At the rMS-RPBEl level, ordered MoS₀.₅Se₁.₅ (space group P1̄) (remark: doubtful: it includes the strain energy of another functional's geometry) shows a ΔE relative to the Pm configuration of -0.368 meV atom⁻¹.